DFT results

| formula | symmetry | theory | result |
|---|---|---|---|
| K2NiSe2 | Immm, #71 | HSE06 | unit-cell volume 259.4 Å³; number of formula units Z 2 |
| CdSc2S4 | Fd-3m | PBEsol | cell volume V 1218 Å³; number of formula units Z 8 |